First-principles data

According to r²SCAN, Cr3N2 (I4/mmm) has a largest atomic moment of 2.37 μB, a magnetisation of 0.48 T and a size of the spin polarisation at Fermi level of 26 %.
According to anisotropic Eliashberg theory in PBEsol, trigonal BaInGe (P3m1) has a superconducting temperature by anisotropic Eliashberg theory of 2.2 K.
According to HSE06, Pb2CdF6 (P-3m1) has a computed least direct gap of 5.55 eV, a density of 7.32 g/cm³ and an energy above competing phases of 18 meV/atom.
According to r2SCAN+rVV10, orthorhombic Ni6HgIn5 (Pmmm) has a volume of 17 Å³/atom.
According to PBE, a neutral S vacancy (site 4 of 6) in HgZnS2 (Cm) (36-atom cell) has a mean outward shift of the defect site's first shell of neighbours of -0.071 Å and a largest shift of a host atom of 0.776 Å.
According to PBE+D3(BJ), trigonal zinc silicon nitride (ZnSiN2) (P3m1) (-1% equibiaxial strain in (10-10)) has a hole mass (harmonic mean over directions) of 0.705 m_e, an energy relative to the unstrained cell of 2.426 meV/atom and a mean in-plane stress, positive in tension of -3.851 GPa.
At the PBEsol level, GeSi3 (Fmm2) (+2% uniaxial strain along [100]) shows a transverse speed of sound in a polycrystal of 3.671 km/s and an elastic Debye temperature of 434.1 K.
At the PBE level, tetragonal Rb2IBr (P4/mmm) shows a computed band gap of 3.9 eV.
When NaF (Fm-3m) is measured, the bulk modulus is 46.5 GPa (rocksalt, 293 K). At the PBEsol level, rock-salt sodium fluoride shows a bulk modulus of 50 GPa.
At the PBE level, cubic Ta3MnAl2B (Fd-3m) shows a largest spin moment on one atom of 1.260 μB.
At the r²SCAN level, niobium indium carbide MAX phase shows a density of states within about 0.2 eV of the Fermi level of 0.430 states/eV per atom.
At the r²SCAN level, EuSi2O2N2 (Cmc21) (remark: the magnetic order is undecided) shows a largest atomic moment of 6.81 μB, a magnetisation of 0.95 T and a lead of parallel spins over the best other order of 0.0 meV per magnetic atom.
At the r2SCAN, of the electrons alone, at long wavelengths level, rhombohedral Na3AuS2 (R-3c) shows a birefringence of 0.396 and a refractive index of 2.010.
Experimentally, unstrained GaAs (F-43m) has a hole mobility of 400 cm²/(V s) (bulk). Experimentally, unstrained GaAs (zinc blende, F-43m) has an electron mobility of 0.85 m²/(V s) (298 K). According to PBEsol on HSE06 bands + SOC, zinc-blende gallium arsenide (F-43m) (under uniaxial strain of -1% in the [110] direction) has an electron mobility at 300 K (mean over directions) of 9045 cm²/(V s), an electron mobility at 300 K (along the stress) of 9049 cm²/(V s), an electron mobility at 300 K (across the stress, on average) of 9043 cm²/(V s), a hole mobility at 300 K (mean over directions) of 583.5 cm²/(V s), a hole mobility at 300 K (along the stress) of 1060 cm²/(V s) and a hole mobility at 300 K (across the stress, on average) of 345.5 cm²/(V s).
According to HSE06, monoclinic LiBe4AlN4 (C2/c) has a computed least direct gap of 5.80 eV.
According to r2SCAN+rVV10, tetragonal ThScSb (P4/nmm) (remark: the magnetic order is undecided) has a largest atomic moment of 0.28 μB, a magnetisation of 0.05 T, a size of the spin polarisation at Fermi level of 31 % and a lead of parallel spins over the best other order of 2 meV per magnetic atom.